{"formula": "KTl3Cr2O8", "sg": "P-3m1, no. 164", "xc": "r2SCAN", "average Bader charge of K [e]": 0.87, "average Bader charge of Tl [e]": 0.85, "average Bader charge of Cr [e]": 2.17, "average Bader charge of O [e]": -0.97}